DFT results

Within r2SCAN+rVV10, Tl2Cd5Se8 (I-4m2) is found to have a total spin moment of 0.00 μB/formula unit.

Zn3Ga2Sn2SiN8 (Pc) was studied in r2SCAN meta-GGA, where its net moment equals 0.00 μB per formula unit.

Within DFT (PBE), HfFe6Ga6 (Immm) is found to have a magnetic moment of 10.75 μB per formula unit.

Within vdW-DF3-opt2, NiNb2O6 (Pbcn) (remark: in its own antiferromagnetic order) is found to have a total spin moment per formula unit of 0.00 μB.

Within DFT-LDA, Zr2ZnAl3 (P63/mmc) is found to have a magnetic moment of 0.00 μB per formula unit.

Within HSE06 hybrid DFT, VPbO2 (R-3m) (remark: another spin order may be lower) is found to have a total magnetic moment of 1.96 μB per formula unit.

Within r2SCAN meta-GGA, Zr5Pb3P (P63/mcm) is found to have a net moment of 0.00 μB/formula unit.

Within r2SCAN+rVV10, KBiMgCl6 (P-31c) is found to have a net magnetic moment of 0.00 μB/formula unit.

AuPSe (Pnma) was studied in r2SCAN meta-GGA, where its total magnetic moment equals 0.00 μB/formula unit.

Sr2CoO4 (I4/mmm) was studied in r2SCAN meta-GGA, where its net magnetic moment per formula unit equals 2.02 μB.

Ca2MnMoO6 (I4/m) was studied in MS0 (remark: doubtful; another spin order may be lower), where its magnetic moment equals 1.02 μB per formula unit.

RbMnFeCl6 (Pmmm) was studied in r2SCAN+U+rVV10, where its magnetic moment equals 0.00 μB per formula unit.

Within r2SCAN meta-GGA, Ca2YSbO6 (R-3) is found to have a magnetic moment per formula unit of 0.00 μB.

Mo6FeNi3N2 (P21) was studied in r2SCAN meta-GGA, where its total magnetic moment equals 2.66 μB per formula unit.

C16H12CoN6S2 (C2/c) was studied in r2SCAN+rVV10, where its magnetic moment equals 3.00 μB/formula unit.

Within r2SCAN+D4, MoTe2O7 (Pmn21) is found to have a magnetic moment of 0.00 μB per formula unit.

RuVO2F6 (P1) was studied in r2SCAN+U (remark: the magnetic order is undecided), where its net magnetic moment per formula unit equals 0.31 μB.

Rb2AgHoF6 (I4/m) was studied in HSE06 hybrid DFT (remark: another spin order may be lower), where its net magnetic moment equals 4.0 μB per formula unit.

K2LiScP2 (Ibam) was studied in HSEsol, where its magnetic moment equals 0.00 μB/formula unit.

Hg5P2Cl4 (P21) was studied in r2SCAN+rVV10, where its total spin moment per formula unit equals 0.00 μB.

Cd2NiO2(OH)2 (R-3m) was studied in HSE06 hybrid DFT, where its net magnetic moment per formula unit equals 0.00 μB.

YMn6Sn4Ge2 (P6/mmm) was studied in DFT (PBE) (remark: other calculations of this phase find no net moment), where its net moment equals 12.20 μB/formula unit.

Fe2Pt6Ni (Fmmm) was studied in DFT (PBEsol), where its net moment equals 8.98 μB/formula unit.

Within r2SCAN+U, ScTiRuO6 (P312) is found to have a net moment of 0.00 μB/formula unit.

Within DFT-LDA, NaDyS2 (R-3m) (remark: other calculations of this phase find no net moment) is found to have a magnetic moment of 5.0 μB/formula unit.

Within r2SCAN+rVV10, KNbTe2 (R3m) is found to have a net magnetic moment per formula unit of 0.00 μB.

Ca3Mg2Ni13 (R-3m) was studied in r2SCAN meta-GGA, where its total spin moment per formula unit equals 4.72 μB.

Al2S3 (Cc) was studied in r2SCAN+rVV10, where its magnetic moment per formula unit equals 0.00 μB.

VFe3 (Pm-3n) was studied in HSE06 hybrid DFT (remark: doubtful; another spin order may be lower), where its net moment equals 5.47 μB per formula unit.

Rb2K3PuO6 (C2/m) was studied in r2SCAN meta-GGA, where its net magnetic moment per formula unit equals 1.00 μB.

CsAg2NbO4 (I-42m) was studied in HSE06 hybrid DFT, where its net moment per formula unit equals 0.00 μB.

Ti2Al3 (C2/m) was studied in DFT (PBEsol), where its total magnetic moment equals 0.00 μB/formula unit.